When Fdd2 PtF4(100) on top of F-43m AlP(110) is calculated with r²SCAN+rVV10, the work of separation is 3.21 J/m², the shortest distance across is 1.62 Å and the interface dipole is 4.32 eV. When the (110) surface of TlNdP2S7 (P21/c) (ending in S over TlS) is calculated with r²SCAN+rVV10 (remark: 4f levels left out), the tensile surface stress averaged over directions is 0.2 N/m. We ran HSE06 on the (021) surface of ZnInF3 (Cmcm) (ending in F over Zn, from the bulk band edges) and found that its surface electron affinity is 5.10 eV. When RbMoH2Cl8 (P-1) is calculated with r²SCAN+U+rVV10, the Curie temperature is 5.6 K, the mean field temperature is 11 K, the Curie Weiss temperature is 11 K, the magnon bandwidth is 11 meV, the spin wave stiffness is 17 meV Å² and the exchange stiffness is 0.02 pJ/m. We ran r²SCAN+rVV10 on Sr6BiSe4 (Cmcm) and found that its states at Fermi level with spin-orbit coupling is 0.04 per eV per atom. When BaPd4As3 (P4/mmm) is calculated with r²SCAN, the electrons per atom (filled shells, Ba 5p) is 6.0, the band centre from the Fermi level (filled shells, Ba 5p) is -13.96 eV, the electrons per atom (filled shells, Pd 4d) is 9.2, the band centre from the Fermi level (filled shells, Pd 4d) is -3.40 eV, the electrons per atom (filled shells, As 4s) is 1.7 and the band centre from the Fermi level (filled shells, As 4s) is -11.43 eV. When Ni(SCN)2 (C2/m) is calculated with r²SCAN+rVV10, the mean Bader charge (Ni) is 1.08 e, the mean Bader charge (C) is 0.62 e, the mean Bader charge (N) is -1.39 e and the mean Bader charge (S) is 0.23 e. When YScO2(O2) (Cm) is calculated with r²SCAN, the static permittivity is 12.9. When GdNi2B2C (I4/mmm) is calculated with HSE06 (remark: without LO-TO splitting), the top optical phonon is 1305 cm⁻¹. When Bi3AsS3 (P21/m) is calculated with r²SCAN+rVV10, the electrons per atom (filled shells, Bi 6s) is 1.9, the band centre from the valence band top (filled shells, Bi 6s) is -10.41 eV, the electrons per atom (filled shells, Bi 6p) is 2.3, the electrons per atom (filled shells, As 4s) is 1.7, the band centre from the valence band top (filled shells, As 4s) is -10.23 eV and the electrons per atom (filled shells, As 4p) is 3.8. When R3m NiS(10-11) on top of Fdd2 PdF4(100) is calculated with r²SCAN+rVV10, the shortest distance across is 1.86 Å. We ran r²SCAN+rVV10 on C28H28N2O8 (P-1) and found that its nearest neighbours (H–O) is 1.04 Å, its nearest neighbours (C–H) is 1.08 Å, its nearest neighbours (C–O) is 1.22 Å, its nearest neighbours (C–N) is 1.32 Å and its nearest neighbours (C–C) is 1.39 Å.